Calculated properties

DFT (PBEsol) run on Ba2ZrSnO6 (space group P4/mmm) finished: unit cell volume (10 atoms) = 144.3 Å³, volume per atom = 14.43 Å³
SevenNet-l3i5 (machine-learned potential) run on ZrNbVN (space group P4mm, tetragonal) finished: unit cell volume = 116.9 Å³, number of formula units Z = 2
r2SCAN meta-GGA run on CuMg2ScO4 (space group P-3m1, trigonal) finished: unit cell volume = 97.76 Å³, number of atoms in the cell = 8
DFT-LDA run on GaAl2As3 (space group P3m1) finished: unit cell volume = 271.4 Å³, number of formula units Z = 2
PBE+D3(BJ) run on In2TeSe (space group R3m, rhombohedral) finished: unit cell volume (hexagonal axes) = 386.1 Å³, number of atoms in the cell = 12
r2SCAN meta-GGA run on Hf3Ti3CoSb2 (space group P-62m, hexagonal) finished: unit cell volume = 170.9 Å³, number of formula units Z = 1
DFT (PBEsol) run on LaY2Tl3Se6 (space group C2/m) finished: unit cell volume = 690.6 Å³, number of formula units Z = 2
SevenNet-l3i5 (machine-learned potential) run on Zr2Ni8AgGa (space group R3m) finished: unit cell volume (hexagonal axes, Z = 3) = 475.7 Å³, volume per atom = 13.21 Å³
DFT (PBEsol) run on Mn5Pt2PdNi2 (space group P4/mmm, tetragonal) finished: unit-cell volume = 133.6 Å³, number of formula units Z = 1
SevenNet-l3i5 (machine-learned potential) run on CuZrF6 (space group P-3, trigonal) finished: volume of the unit cell (Z = 3) = 394.7 Å³, volume per atom = 16.45 Å³
r2SCAN meta-GGA run on Y2TaReN6 (space group Pmn21, orthorhombic) finished: unit cell volume = 300.8 Å³, number of atoms in the cell = 20
DFT (PBEsol) run on Na2S (space group P63/mmc, hexagonal) finished: volume of the conventional unit cell = 120.0 Å³, number of formula units Z = 2
optB86b-vdW run on SrRhZn (space group Imma, orthorhombic) finished: unit cell volume = 234.6 Å³, number of formula units Z = 4
r2SCAN meta-GGA run on Ca2LaAl6 (space group P6/mmm, hexagonal) finished: cell volume = 211.4 Å³, number of formula units Z = 1, volume per atom = 23.49 Å³
PET-OMAD-S+D3(BJ) (machine-learned potential) run on orthorhombic FeS2 finished: unit cell volume (Z = 2) = 75.94 Å³
BEEF-vdW run on In2B2N3As (space group Pmm2, orthorhombic) finished: unit cell volume = 111.4 Å³, number of formula units Z = 1